Simulation summary

Crystal  Symmetry  Functional  High-frequency dielectric constant  Index of refraction (n)  Double refraction  Normal-incidence reflectivity from ε∞  Electronic polarizability [Å³ per formula unit]
Cr2O8SnTe  #65  HSE  4.40  2.10  0.176  0.126  16.5